HSE run on Rb2Zn3BeF12 [R-3m] finished: computed electronic band gap = 0.00 eV
r²SCAN + spin-orbit coupling run on PdCu3N [Pm-3m], holes (remark: The undoped crystal's own electrons and holes change the coefficient by 10 μV/K or more up to 10²⁰ per cm³ at 300 K, up to 10²¹ at 600 K and up to 10²¹ at 900 K, and the second set's often at heavier doping and lower temperature too. Those values, of which some even have their sign reversed, hang on the overlap, and on giving electrons and holes the same relaxation time. r2SCAN can close a real gap. HSE06 gives these bands no gap) finished: peak relaxation-time-normalized power factor at 300 K = 7.9 ×10¹⁰ W/(m K² s), peak relaxation-time-normalized power factor at 600 K = 12 ×10¹⁰ W/(m K² s), peak relaxation-time-normalized power factor at 900 K = 10 ×10¹⁰ W/(m K² s)
r²SCAN+rVV10 run on Cs2GeSe2S [C2/m] finished: single-crystal elastic constant C46 = -0.2 GPa
r²SCAN run on CmB3O6 [C2/c] finished: conduction-band density-of-states effective mass = 43 m₀, effective conduction band density of states (300 K) = 7.1e+21 per cm³, spacing of the two lowest conduction bands in the spin channel of the CBM = 0.00 eV, effective mass of holes = 2.9 m₀, mh* (DOS) = 2.7 m₀, VB effective density of states at 300 K = 1.1e+20 per cm³